A neutral Cs vacancy in Cs1 Pb1 (I4_1/acd) (16f site at (0.12, 0.37, 0.12), Cs-rich conditions) was studied in r2SCAN, where its formation energy equals 1.14 eV.
Within r2SCAN+rVV10, La3 N1 Si1 (Pnma) is found to have a density of 6.12 g/cm³, an energy above competing phases of 22 meV/atom, a cohesive energy of 5.45 eV/atom and a states at Fermi level of 0.83 per eV per atom.